Computed values

crystal	symmetry	case	functional	VBM depth below vacuum [eV]
cubic perovskite TiBaO3(100) surface	-	terminated by BaO over TiO2, from the bulk band edges	HSE	3.59
VBiPbO5(110) surface	C2/m, No. 12	terminated by Bi over O, from the bulk band edges	HSE	5.86